Computed values

According to HSE06, AuCd₄ [I4/mmm, tetragonal] (remark: doubtful: it relaxed to a cell whose proportions differ from the given one's by over 8%) has a volume per atom of 21.0 A^3/atom. At the r²SCAN level, MgFe6Sn6 [P6/mmm] shows a maximum spin moment within an atomic sphere of 2.69 μB and a ΔE (lowest non-altermagnetic order minus lowest altermagnetic order) of -290 meV per magnetic atom. At the optB86b-vdW level, Ta2BS2 [P-3m1] shows a volume per atom of 16.5 A^3/atom. At the r²SCAN level, PtSi on Si(111) shows an interface energy E_int of 0.818 J m⁻². According to HSE06, (101)-oriented NiSi contact on (111)-oriented silicon, with selenium substituted for silicon at the interface (1.95×10¹⁴ cm⁻²) (remark: an idealized interface; the same calculation in r2SCAN failed its lab check) has a relative energy when substituting for Si in the bulk-like region of Si (main interface site = 0) of 2.80 eV, a site energy when replacing a host atom in the third silicon atomic layer, with the main interface site taken as zero of 2.01 eV, a ΔE vs. main interface site (Si site, NiSi atomic layer 1) of 0.00 eV and an energy for Si-site substitution in the NiSi interior with respect to the main interfacial site of 2.41 eV. According to r²SCAN+rVV10, Ag₂CdGeSe₂Te₂ [Fmm2, orthorhombic] has a Ge–Se nearest-neighbor distance of 2.41 Å, a Ge–Te nearest-neighbor distance of 2.59 Å, an Ag–Se nearest-neighbor distance of 2.61 Å and a Cd–Se nearest-neighbor distance of 2.72 Å. According to r²SCAN, As₂BZr₆ [P6̄2m, hexagonal] has an ω_p of 2.28 eV, an rms Fermi velocity ⟨v_F²⟩^(1/2) of 4.10 ×10⁵ m/s, a figure of merit ρ_0λ of 40.1 ×10⁻¹⁶ Ω m², a minimum unscreened plasma frequency of 1.30 eV, a maximum plasma energy ħω_p of 3.50 eV and an electrical resistivity times electron mean free path (ρ·λ) for transport along the best axis of 17.6 ×10⁻¹⁶ Ω m². According to r²SCAN+rVV10, CrP₃Sr₃ [Cmce, orthorhombic] has a ⟨μ_spin(Cr)⟩ including induced moments of 3 μB.